Al2B2N3As (space group Pmm2) by PET-OMat-S (machine-learned potential) => unit cell volume (8 atoms) 80.52 Å³
defect chalcopyrite mercury thiogallate by PET-MAD-S 1.6+D3(BJ) (machine-learned potential) => cell volume (14 atoms) 313.1 Å³
double perovskite cesium sodium yttrium fluoride by RPBE => unit cell volume (Z = 4) 835.2 Å³
Nb4C3N (space group Fmm2) by r²SCAN => volume of the conventional unit cell 364.4 Å³, number of formula units Z 4, volume per atom 11.39 Å³
VS4Br (space group C2/c) by r2SCAN+rVV10 => unit cell volume (Z = 4) 536.6 Å³, volume per atom 22.36 Å³
Ca2Pd2Ag (space group Immm) by r²SCAN => cell volume V (10 atoms) 218.1 Å³
Cd5Mg2STe6 (space group Cm) by PET-OMat-S+D3(BJ) (machine-learned potential) => unit cell volume (28 atoms) 911.4 Å³, volume per atom 32.55 Å³
Sc4AlN5 (space group I4/m) by r²SCAN => cell volume 216.4 Å³, number of formula units Z 2, volume per atom 10.82 Å³
MnAl2I8 (space group C2/m) by r2SCAN+U+rVV10 => volume of the conventional unit cell 863.7 Å³, number of formula units Z 2
V2CSi (space group R-3m) by PBEsol => unit cell volume (hexagonal axes) 134.8 Å³, number of formula units Z 3, volume per atom 11.23 Å³
LuInNb2O8 (space group Cm) by r²SCAN => unit cell volume 348.9 Å³, number of atoms in the cell 24
InGaN2 (space group Pna21) by LDA => unit cell volume 206.2 Å³, number of atoms in the cell 16, volume per atom 12.89 Å³
RuCo3Si8 (space group Cmmm) by GFN1-xTB (tight binding) => conventional cell volume (24 atoms) 345.0 Å³
CsSc2ZrSbTe3 (space group R3m) by r²SCAN => unit cell volume (hexagonal axes) 740.6 Å³, number of formula units Z 3
ErTi4N6 (space group Cmcm) by r²SCAN => volume of the conventional unit cell 458.0 Å³, number of formula units Z 4, volume per atom 10.41 Å³
AlAu5P (space group P4/mmm) by PET-OMat-S (machine-learned potential) => volume of the unit cell 125.8 Å³, number of atoms in the cell 7
indium gallium zinc oxide (space group P21/m) by HSE06 => conventional cell volume (14 atoms) 164.4 Å³
BeZnTe2 (space group I-42d) by PBEsol => volume of the unit cell (16 atoms) 396.2 Å³
TiSnSe4 (space group P21/m) by PBE+D3(BJ) => unit cell volume 280.5 Å³, number of atoms in the cell 12
SrCaZr2O6 (space group P4/mmm) by PBEsol => unit-cell volume 139.6 Å³, number of atoms in the cell 10
CuCd16Sn15As24P8 (space group P1) by r2SCAN+rVV10 => cell volume (64 atoms) 1722 Å³
RuTi2O6 (space group P312) by r²SCAN => unit cell volume 93.00 Å³, number of atoms in the cell 9, volume per atom 10.33 Å³
CoCu3Al2 (space group Cmmm) by SevenNet-0 (machine-learned potential) => unit cell volume (12 atoms) 148.9 Å³
Sr2UMnO6 (space group Fm-3m) by SevenNet-l3i5 (machine-learned potential) => volume of the conventional unit cell 592.3 Å³, number of atoms in the cell 40